Simulation summary

Compound; Space group; System; Theory; Remark; Result
baddeleyite-type HfO2; -; Nb(Hf)–N(O); PBE0; "the host may rearrange around N_O–Nb_Hf(+4); the host may rearrange around N_O(+3)"; pair binding energy (> 0 is attractive) for N(O)[3+] + Nb(Hf)[1+] -> (N(O)-Nb(Hf))[4+] -0.38 eV
m-ZrO2; -; Y(Zr)–Ti(Zr); PBE0; -; "pair binding energy (> 0 is attractive) for Ti(Zr)[0] + Y(Zr)[0] -> (Ti(Zr)-Y(Zr))[0] 0.43 eV; pair binding energy (> 0 is attractive) for Ti(Zr)[0] + Y(Zr)[1−] -> (Ti(Zr)-Y(Zr))[1−] 0.20 eV; pair binding energy (> 0 is attractive) for Ti(Zr)[1−] + Y(Zr)[1−] -> (Ti(Zr)-Y(Zr))[2−] -0.11 eV"
diamond cubic Si; Fd-3m; Pd on Si's site next to interstitial H; HSE06; -; "pair binding energy (> 0 is attractive) for p-type limit, EF = Ev 0.83 eV; pair binding energy (> 0 is attractive) for EF = Ev + Eg/2 1.36 eV; pair binding energy (> 0 is attractive) for n-type limit, EF = Ec 1.29 eV; pair binding energy (> 0 is attractive) for neutral defects 1.73 eV"
HfZrO4; Pc; Ti(Hf)–Mg(Hf), alloy with ordered site occupancy; r2SCAN; "the host may rearrange around Mg_Hf–Ti_Hf(+1); the host may rearrange around Mg_Hf(+1); a lower state of Mg_Hf(+1) may be missing"; pair binding energy (> 0 is attractive) for Mg(Hf)[1+] + Ti(Hf)[0] -> (Mg(Hf)-Ti(Hf))[1+] 0.41 eV
alpha-quartz SiO2; -; H(i)–Mg(Si); HSE06; "the host may rearrange around Mg_Si–H_i(+2); the host may rearrange around Mg_Si(+1); a lower state of Mg_Si(+1) may be missing"; pair binding energy (> 0 is attractive) for Mg(Si)[1+] + H(i)[1+] -> (Mg(Si)-H(i))[2+] 1.07 eV